Simulation summary

We ran DFT-r2SCAN on Mg2Ir2Ge3 (space group C2/m) and found that its Im ε_inter at ħω = 3 eV is 13 and its Im ε_inter at ħω = 5 eV is 11.
We ran r2SCAN + spin-orbit coupling on CsAgV2Cl8 (cesium silver vanadium chloride) (space group P-3, No. 147) and found that its spin magnetization is 0.14 T.
We ran DFT-r2SCAN on PtAgB (platinum silver boride) (space group R-3m, No. 166) and found that its real part of the relative permittivity at 633 nm is 1.0 and its ε″(633 nm) is 24.
When Mg6SeS5 (space group C2/m, No. 12) is calculated with DFT-r2SCAN, the temperature coefficient of the band gap at room temperature is -0.51 meV/K, the band gap ZPR is -208 meV, the vibrational correction to the energy gap at room temperature including zero-point motion is -292 meV, the change in band gap from 0 to 300 K is -84 meV and the average ion-clamped dielectric constant is 5.00.
We ran DFT-r2SCAN on Sc2MgS (space group R-3m) and found that its ⟨ε_2^inter⟩ (800–2500 nm) is 31.
We ran DFT-HSE06 on Cl_i in non-crystalline In2O3 (mean over sites) (remark: this method missed its lab check; a learned potential made the glass; only 1 of 5 sites gave a value) and found that its vertical transition level (-1 → 0) relative to the valence band maximum is 0.08 eV and its vertical charge transition level below the CBM, charge -1 to 0 is 2.13 eV.
We ran DFT-r2SCAN on the orthorhombic tungsten monoboride (150) surface and found that its E_vac − E_F is 4.73 eV.
We ran DFT-r2SCAN on a (102) slab of ScCuGa5 intermetallic (space group P4/mmm, No. 123) and found that its E_vac − E_F is 4.16 eV.
We ran DFT-PBEsol on LiNbO3-type zinc metatitanate and found that its relative energy taking the R-3 atomic ordering with 25% unlike-species pairs as zero is 26.93 meV per atom.
We ran DFT-r2SCAN on LaCu2Al4Si (lanthanum copper aluminum silicide) (space group Pmm2, No. 25) and found that its Im ε_inter at ħω = 0.5 eV is 63, its Im ε_inter at ħω = 0.75 eV is 42, its Im ε_inter at ħω = 1 eV is 32, its Im ε_inter at ħω = 1.25 eV is 31, its Im ε_inter at ħω = 1.5 eV is 28 and its Im ε_inter at ħω = 2 eV is 23.
We ran r2SCAN+U+rVV10 on Na2Co5O10 (sodium cobalt oxide) (space group P-1, No. 2) and found that its computed VBM–CBM gap is 1.45 eV.
When Y5Sn4 intermetallic (space group Cmce, No. 64) is calculated with DFT-r2SCAN, the magnetic moment per atom is 0.00 μ_B/atom.
When K3CeY2Se6 (potassium cerium yttrium selenide) (space group C2/m, No. 12) is calculated with r2SCAN+rVV10, the elastic stiffness C11 is 82.1 GPa, the elastic stiffness C12 is 22.5 GPa, the elastic stiffness C13 is 23.4 GPa, the elastic stiffness C22 is 82.2 GPa, the elastic stiffness C23 is 23.5 GPa and the elastic stiffness C33 is 61.9 GPa.
When C10H8Cl2Fe (space group C2/c) is calculated with r2SCAN+rVV10, the formation energy relative to the convex hull is 284 meV per atom, the cohesive energy is 4.92 eV atom⁻¹ and the crystal density is 1.94 g/cm^3.
When MgZr3 intermetallic (space group I4/mmm, No. 139) (+1.5% biaxial strain in the (001) plane, other dimensions held) is calculated with DFT-HSE06, the computed VBM–CBM gap is 0.00 eV.
We ran r2SCAN+rVV10 on C22H28Br2N4O2PtS2 (space group P-1, No. 2) and found that its carbon 2p occupation number per atom is 2.8, its centroid of the occupied C 2p PDOS (E_VBM = 0) is -5.10 eV, its oxygen 2p occupation number per atom is 4.6, its centroid of the occupied O 2p PDOS (E_VBM = 0) is -3.86 eV, its sulfur 3p occupation number per atom is 4.2 and its centroid of the occupied S 3p PDOS (E_VBM = 0) is -2.67 eV.